Computed values

Within PBEsol, the manganese iron boride MnFe₃B₄ (Pmm2) is found to have a total magnetic moment of 5.18 μB/formula unit. NiZnSn4 (I4/mcm) was studied in PBE, where its net moment equals 0.00 μB/formula unit. Within PBE, the molybdenum rhenium carbide Mo₂Re₂C₃ (P6₃/mmc) is found to have a total magnetic moment of 0.00 μB per formula unit. Within r²SCAN, TiCuZnIn intermetallic (Pmmm) is found to have a total magnetic moment of 0.00 μB per formula unit. Within LDA, Co6PtNi (P-6m2) is found to have a total spin moment of 10.76 μB/formula unit. La₃RuIn intermetallic (P-1) was studied in r²SCAN, where its total spin moment per formula unit equals 0.4 μB. MnAu₄Ag intermetallic (P4/mmm) was studied in r²SCAN+rVV10 (remark: not the ground state), where its total magnetic moment equals 4.43 μB per formula unit. Within rev-vdW-DF2, AuBe5-type Ni₅Zr is found to have a magnetic moment of 0.00 μB/formula unit. YHfNbO6 (Pc) was studied in PBE, where its net moment equals 0.00 μB/formula unit. STe₃Zn₄ (P-43m) was studied in r²SCAN+rVV10, where its total spin moment equals 0.00 μB/formula unit. Within MS1, TaMnNi₅Rh intermetallic (Pmmm) (remark: another spin order may be lower) is found to have a total magnetic moment of 5.71 μB/formula unit. the nickel iron selenide NiFe₂Se₃ (Cmme) was studied in r²SCAN+rVV10, where its net magnetic moment equals 1.00 μB/formula unit. Within MS1, the barium holmium tantalum oxide Ba₂HoTaO₆ (Fm-3m) (remark: other calculations of this phase find no net moment) is found to have a total magnetic moment per formula unit of 4.0 μB. Within HSE06, Ge₂Lu₃O₁₄TaZn₃ (P321) is found to have a total magnetic moment of 0.00 μB/formula unit. Within r²SCAN, the lithium calcium beryllium silicide LiCaBe₂Si₂ (P-3m1) is found to have a net moment of 0.00 μB/formula unit. As₄KrO₆Xe (P1) was studied in vdW-DF3-opt2, where its net moment per formula unit equals 0.00 μB.